{"compound": "CaAu5Ge2", "space_group": "Immm", "method": "OFR2", "remark": "doubtful: it includes the strain energy of another functional's geometry", "formation energy [eV/atom]": -0.26}
{"compound": "Mg5Rh4Ga2", "space_group": "P-1, triclinic", "method": "DFT-r2SCAN", "formation energy [eV/atom]": -0.55}